Computed values

Formula  Space group  Method  States at the Fermi level [per eV per atom]
Hf4RhGa3  Pmm2  r²SCAN  0.52